Simulation summary

We ran PET-OMAD-S (machine-learned potential) on In5GaAl2N2P6 (Cm) and found that its unit cell volume (32 atoms) is 666.7 Å³ and its volume per atom is 20.84 Å³.